First-principles data

At the HLE17 level, YCuF6 (space group R-3) (remark: doubtful) shows a hole conductivity effective mass (directional harmonic mean) of 4.834 m₀. At the r²SCAN level, orthorhombic Cu2HfTe3 (space group Imm2, no. 44) shows a hole conductivity effective mass (directional harmonic mean) of 0.453 m₀.